{"formula": "Sc2MgTiO", "sg": "#123", "xc": "r²SCAN", "3d-projected local density of states at the Fermi level per eV per scandium atom": 0.47, "3d-projected local density of states at the Fermi level per eV per titanium atom": 0.72, "2p-projected local density of states at the Fermi level per eV per oxygen atom": 0.023}
{"formula": "NiAuGa2Te4", "sg": "I-4", "xc": "r²SCAN+rVV10", "3d-projected local density of states at the Fermi level per eV per nickel atom": 0.85, "5d-projected local density of states at the Fermi level per eV per gold atom": 0.058, "4s-projected local density of states at the Fermi level per eV per gallium atom": 0.025, "4p-projected local density of states at the Fermi level per eV per gallium atom": 0.027, "5s-projected local density of states at the Fermi level per eV per tellurium atom": 0.010, "5p-projected local density of states at the Fermi level per eV per tellurium atom": 0.13}
{"formula": "HfNiPdZn", "sg": "#216", "xc": "r²SCAN", "5d-projected local density of states at the Fermi level per eV per hafnium atom": 0.80, "3d-projected local density of states at the Fermi level per eV per nickel atom": 0.57, "4d-projected local density of states at the Fermi level per eV per palladium atom": 0.22, "3d-projected local density of states at the Fermi level per eV per zinc atom": 0.009}
{"formula": "Fe2Rh4ZnGa", "sg": "#123", "xc": "r²SCAN", "3d-projected local density of states at the Fermi level per eV per iron atom": 0.063, "4d-projected local density of states at the Fermi level per eV per rhodium atom": 0.094, "3d-projected local density of states at the Fermi level per eV per zinc atom": 0.006, "4s-projected local density of states at the Fermi level per eV per gallium atom": 0.018, "4p-projected local density of states at the Fermi level per eV per gallium atom": 0.093}
{"formula": "ordered InSn0.5Si0.5P2", "sg": "#42", "xc": "r²SCAN", "5s-projected local density of states at the Fermi level per eV per indium atom": 0.035, "5p-projected local density of states at the Fermi level per eV per indium atom": 0.020, "5s-projected local density of states at the Fermi level per eV per tin atom": 0.064, "5p-projected local density of states at the Fermi level per eV per tin atom": 0.059, "3p-projected local density of states at the Fermi level per eV per silicon atom": 0.019, "3p-projected local density of states at the Fermi level per eV per phosphorus atom": 0.043}
{"formula": "Ba3In6Sn5", "sg": "#59", "xc": "r²SCAN", "5d-projected local density of states at the Fermi level per eV per barium atom": 0.28, "5s-projected local density of states at the Fermi level per eV per indium atom": 0.11, "5p-projected local density of states at the Fermi level per eV per indium atom": 0.21, "5s-projected local density of states at the Fermi level per eV per tin atom": 0.057, "5p-projected local density of states at the Fermi level per eV per tin atom": 0.22}
{"formula": "Zr2Te2Se", "sg": "#164", "xc": "r²SCAN+rVV10", "4d-projected local density of states at the Fermi level per eV per zirconium atom": 0.55, "5s-projected local density of states at the Fermi level per eV per tellurium atom": 0.002, "5p-projected local density of states at the Fermi level per eV per tellurium atom": 0.20, "4p-projected local density of states at the Fermi level per eV per selenium atom": 0.087}
{"formula": "Zr4Ga2Al9Si", "sg": "#47", "xc": "r²SCAN", "4d-projected local density of states at the Fermi level per eV per zirconium atom": 0.57, "4s-projected local density of states at the Fermi level per eV per gallium atom": 0.031, "4p-projected local density of states at the Fermi level per eV per gallium atom": 0.14, "3p-projected local density of states at the Fermi level per eV per aluminum atom": 0.11, "3p-projected local density of states at the Fermi level per eV per silicon atom": 0.23}